| Formula | Symmetry | System | Functional | Result |
|---|---|---|---|---|
| Ga<sub>4</sub>In<sub>3</sub>P<sub>5</sub>As<sub>2</sub> | R3m, no. 160 | +1.5% biaxial strain in the (0001) plane | r²SCAN | energy relative to the unstrained cell 5.178 meV/atom; mean in-plane stress, positive in tension 2.321 GPa |
| Na<sub>2</sub>Dy<sub>2</sub>B<sub>2</sub>TeO<sub>10</sub> | P2<sub>1</sub>/c, no. 14 | - | r²SCAN | rms displacement at 298 K (B, a) 0.070 Å; rms displacement at 298 K (B, b) 0.079 Å; rms displacement at 298 K (B, c) 0.080 Å; rms displacement at 298 K (Te, a) 0.067 Å; rms displacement at 298 K (Te, b) 0.057 Å; rms displacement at 298 K (Te, c) 0.056 Å |